DFT results

1. Ca2YPt (space group P4mm): r2SCAN ε′(633 nm) -10, ε_2 at 633 nm 9.7
2. ScZr6In (space group P4/mmm, #123): r2SCAN ε′(633 nm) -7.1, ε_2 at 633 nm 22
3. AgAuZn6 (space group P-6m2): r2SCAN ε′(633 nm) -4.9, ε_2 at 633 nm 28
4. Tl3In2Br6 (space group C2/m): r²SCAN+rVV10 ε′(633 nm) 6.8, ε_2 at 633 nm 2.0
5. NbRh3Sn2 (space group Imma, #74): r2SCAN ε′(633 nm) 6.5, ε_2 at 633 nm 24
6. Ca3ScZn4 (space group P4/mmm): r2SCAN ε′(633 nm) -2.9, ε_2 at 633 nm 8.2
7. Ir3Te4Se2 (space group C2/m, #12): r2SCAN ε′(633 nm) 14, ε_2 at 633 nm 19
8. Zr4Co3Al16 (space group P4/mmm, #123): r2SCAN ε′(633 nm) 1.0, ε_2 at 633 nm 21
9. LaY4S6 (space group Cmcm, #63): r2SCAN ε′(633 nm) -1.9, ε_2 at 633 nm 3.7
10. AgMnOTe (space group P4/nmm, #129): r2SCAN ε′(633 nm) 3.9, ε_2 at 633 nm 0.89
11. Fe2CrAl (space group P4/mmm, #123): r2SCAN ε′(633 nm) 6.0, ε_2 at 633 nm 27
12. Ca2Pt4Zn5 (space group Fmmm, #69): r2SCAN ε′(633 nm) -8.8, ε_2 at 633 nm 14
13. Zr3Cu4Si4 (space group Immm): r2SCAN ε′(633 nm) 4.4, ε_2 at 633 nm 20
14. Au4Zn3 (space group Im-3m, #229): r2SCAN ε′(633 nm) -24, ε_2 at 633 nm 9.3
15. Mg3Pd (space group P63/mmc, #194): r2SCAN ε′(633 nm) -10, ε_2 at 633 nm 9.6
16. Y6As3P2S (space group C2/m, #12): r2SCAN ε′(633 nm) 9.7, ε_2 at 633 nm 7.3